| Formula | Symmetry | Functional | Volume [Å³/atom] |
|---|---|---|---|
| RbKAg2Te2 | P-3m1, no. 164 | DFT (r2SCAN) | 33.1 |
| CaY4Zn5 | P4/mmm, no. 123 | DFT (r2SCAN) | 23.0 |
| La2Si3 | Imm2, no. 44 | DFT (PBEsol) | 24.2 |
| Pt3CuAl2 | P4/mmm | MACE-MPA-0 (machine-learned potential) | 14.4 |